DFT results

r2SCAN gives Ta2Ir5Si (P4/mmm, tetragonal) a volume of the conventional unit cell (Z = 4) of 488.3 Å³.

r2SCAN gives K2TiP2 (I-42d, tetragonal) a unit-cell volume of 548.0 Å³, a number of atoms in the cell of 20 and a volume per atom of 27.40 Å³.

r2SCAN+rVV10 gives KPbSnBr5 (C2/c, monoclinic) a conventional cell volume of 1179 Å³ and a number of atoms in the cell of 32.

r2SCAN predicts that TaIr5PtSn (P4/mmm, tetragonal) has a conventional cell volume of 122.1 Å³ and a number of formula units Z of 1.

HSE06+D3 gives Al2B4N5P (R3, rhombohedral) a unit-cell volume (hexagonal axes) of 402.9 Å³, a number of atoms in the cell of 36 and a volume per atom of 11.19 Å³.

HSE06 predicts that ScBiS3 (R3c, rhombohedral) has a volume of the conventional unit cell (hexagonal axes, 30 atoms) of 719.2 Å³.

PBEsol predicts that Ti2FeIr2CuGa2 (I222, orthorhombic) has a cell volume V of 430.3 Å³ and a number of formula units Z of 4.

PET-OMat-S (machine-learned potential) gives Cs2NaCoF6 (Fm-3m, cubic) a volume of the conventional unit cell (Z = 4) of 675.1 Å³.